Computed values

## rhombohedral silver metavanadate [No. 161]
r2SCAN, of the electrons alone, at long wavelengths results
double refraction: 0.531
n: 2.683

## BaThZn4Si4 [P4/mmm]
r2SCAN+rVV10 results
bulk modulus B_0: 68 GPa

## trigonal platinum ditelluride [No. 164]
r2SCAN+D4 results
volumetric mass density: 9.91 g cm⁻³
decomposition energy (negative if stable): -81 meV per atom
DOS at the Fermi level: 0.40 per eV per atom
observed: density 10.16 g/cm³ (moncheite)

## monoclinic ZnCdIn4Se8 [No. 5], -0.5% uniaxial strain along [001]
DFT (PBEsol) results
directionally averaged hole effective mass (harmonic mean): 0.218 m0
strain-induced change in total energy: 0.122 meV per atom
longitudinal stress in uniaxial tension (+) or compression (−): -0.238 GPa

## alpha-tin [No. 227], +1% biaxial strain in the (001) plane, other dimensions held
DFT (PBE) results
density of states N(E) averaged over approximately E_F ± 0.2 eV: 0.068 states/eV per atom
strain-induced change in total energy: 1.906 meV per atom
average in-plane stress (tensile positive): 0.795 GPa

## SiO2 [I4/m]
r2SCAN meta-GGA results
heat of formation: -2.81 eV per atom
observed: SiO2 (alpha quartz, P3121): formation enthalpy -910.7 kJ/mol (single crystal, 298.15 K)

## rock salt potassium hydride
DFT (PBEsol) results
volumetric mass density: 1.536 g cm⁻³
mean nearest-neighbour distance: 2.788 Å
unit-cell edge length a: 5.576 Å
mean bond length between the K site and its 6 nearest neighbours: 2.788 Å
observed: density 1470 kg/m³, or 1.47 g/cm³ (298 K), a = 5.708 Å (fcc)

## hexagonal gallium antimonide [No. 186], on the lattice of InSb
PET-OMat-S (machine-learned potential) results
bulk modulus B_0: 17 GPa
observed: unstrained GaSb (zincblende, F-43m): bulk modulus 56 GPa